compound  space group  functional  result
tetragonal As₄BeCdSn₂  I4̄  DFT-HSE06  unit cell volume (16 atoms) 401.0 Å³; volume per atom 25.07 Å³
tetragonal Ba₄O₁₀TiV₂  I4/mmm  PBE+U  unit cell volume (Z = 2) 477.7 Å³; volume per atom 14.05 Å³